Computed values

crystal, symmetry, system, theory, remark, result
CaAu6Zn4, P-6m2, -, r2SCAN, -, K_0 107 GPa
Pb3Al4O9, Cmm2, -, HSE06, -, computed band-gap energy 3.6 eV
Ba2IrPt3Ge4, P-4m2, 193Ir Mössbauer spectroscopy, r2SCAN, -, Ir Mössbauer isomer shift with respect to iridium metal -0.34 mm/s
RbLiRe2O8, C2/m, -, HSE06, -, "computed smallest direct band-gap energy E_g,dir 5.74 eV; computed energy gap including spin-orbit interaction 5.71 eV; computed smallest direct gap including spin–orbit coupling (SOC) 5.72 eV"
"a-Fe–Zr–Ta–Si (67 at.% Fe, 7 at.% Zr, 6 at.% Ta and 20 at.% Si)", -, -, r2SCAN, a learned potential made the glass, gravimetric density 7.714 g/cc; ⟨CN⟩ 12.4; average bond length 2.638 Å; energy of formation -0.101 eV/atom
P-43m Cu3TaTe4(110) on F-43m InP(110), -, -, r2SCAN+rVV10, -, work of separation W_sep 0.770 J/m²; shortest film–substrate distance 2.21 Å
Tl3ZrSb3S8, R-3m, -, r2SCAN+rVV10, -, K_0 44 GPa
MgMoO4, Cmcm, holes, r2SCAN+SOC, -, thermoelectric power at room temperature and a carrier density of 1e+18 cm⁻³ 566 μV/K; thermoelectric power at room temperature and a carrier density of 1e+19 cm⁻³ 370 μV/K; thermoelectric power at room temperature and a carrier density of 1e+20 cm⁻³ 185 μV/K; thermoelectric power at room temperature and a carrier density of 1e+21 cm⁻³ 65 μV/K